Simulation summary

crystal; symmetry; functional; remark; net magnetic moment [μB/formula unit]
B4Be4TiW; No. 65; r²SCAN; -; 0.00
Cd7InNa12; No. 148; r2SCAN+rVV10; -; 0.00
As3KMn3Na2; No. 129; r²SCAN; -; 0.00
C2SY2; No. 15; r²SCAN; -; 0.00
AgCl2I; No. 72; r2SCAN+D4; -; 0.00
OsTeU; No. 216; r2SCAN+rVV10; -; 0.00
CoNiCu3; Cm; r2SCAN+rVV10; another spin order may be lower; 2.10
MgO4Te; No. 109; r²SCAN; -; 0.00
Mg4Mo2O9; No. 15; HSEsol; the magnetic order is undecided; 2.00
GeP2Th2; No. 129; r²SCAN; -; 0.00
Ce4Pu3O12; P-1; r2SCAN+U; -; 16.00
B2GeO6Sr; No. 148; r²SCAN; -; 0.00
HgI2; No. 186; r2SCAN+rVV10; -; 0.00
I2N2Se2Zr3; No. 164; r2SCAN+rVV10; -; 0.00
FeNbO6Sr2; No. 225; r2SCAN+SOC; not the ground state; 5.00
O2RbYb; No. 166; r²SCAN; -; 1.0